First-principles data

Calculations on Pr4C2Cl5 (Immm) with DFT-r2SCAN yield an average Pr Bader charge of 1.74 e, an average C Bader charge of -1.42 e and an average Cl Bader charge of -0.82 e.
With r2SCAN+rVV10, we obtain for ordered NbTe1.5S0.5 (P3m1) an average Nb Bader charge of 1.33 e, an average Te Bader charge of -0.56 e and an average S Bader charge of -0.98 e.
Calculations on Ca3Au2Al4 (C2/m) with DFT-r2SCAN yield an average Ca Bader charge of 1.38 e, an average Au Bader charge of -2.66 e and an average Al Bader charge of 0.29 e.
Calculations on alpha-titanium nitride bromide with r2SCAN+rVV10 yield an average Ti Bader charge of 2.05 e, an average N Bader charge of -1.49 e and an average Br Bader charge of -0.56 e.
Calculations on HfPd5Ag2 (I4/mmm) with DFT-r2SCAN yield an average Hf Bader charge of 1.87 e, an average Pd Bader charge of -0.40 e and an average Ag Bader charge of 0.08 e.
Calculations on LiIn2PaSe4 (P2/m) with r2SCAN+rVV10 yield an average Li Bader charge of 0.90 e, an average In Bader charge of 0.64 e, an average Pa Bader charge of 2.10 e and an average Se Bader charge of -1.07 e.
Calculations on YAgS2 (Pnma) with DFT-r2SCAN yield an average Ag Bader charge of 0.35 e, an average Y Bader charge of 2.03 e and an average S Bader charge of -1.19 e.
Calculations on La2Ag3 (I4/mmm) with DFT-r2SCAN yield an average La Bader charge of 1.34 e and an average Ag Bader charge of -0.89 e.
Calculations on ScInO2Cl2 (Pmm2) with r2SCAN+rVV10 yield an average Sc Bader charge of 2.09 e, an average In Bader charge of 1.90 e, an average O Bader charge of -1.35 e and an average Cl Bader charge of -0.65 e.
With DFT-r2SCAN, we obtain for Cu3HfS4 (Amm2) an average Cu Bader charge of 0.60 e, an average Hf Bader charge of 2.20 e and an average S Bader charge of -1.00 e.
With DFT-r2SCAN, we obtain for Zr5CuIn4 (P4/mmm) an average Zr Bader charge of 0.93 e, an average Cu Bader charge of -1.20 e and an average In Bader charge of -0.87 e.
Calculations on Ca2ZrPt7P3 (I-4m2) with DFT-r2SCAN yield an average Ca Bader charge of 1.45 e, an average Zr Bader charge of 1.98 e, an average Pt Bader charge of -0.62 e and an average P Bader charge of -0.17 e.
With DFT-r2SCAN, we obtain for HoIrSi (Pnma) an average Ho Bader charge of 1.61 e, an average Ir Bader charge of -1.74 e and an average Si Bader charge of 0.13 e.
With DFT-r2SCAN, we obtain for Li2AcReN4 (Pmn21) an average Li Bader charge of 0.88 e, an average Ac Bader charge of 2.15 e, an average Re Bader charge of 2.27 e and an average N Bader charge of -1.54 e.
Calculations on BaZnOTe (Cmcm) with r2SCAN+rVV10 yield an average Ba Bader charge of 1.47 e, an average Zn Bader charge of 0.87 e, an average O Bader charge of -1.38 e and an average Te Bader charge of -0.96 e.
Calculations on PZT 60/40 (Pb5Zr3Ti2O15) (Cm) with DFT-r2SCAN yield an average Pb Bader charge of 1.39 e, an average Zr Bader charge of 2.65 e, an average Ti Bader charge of 2.32 e and an average O Bader charge of -1.30 e.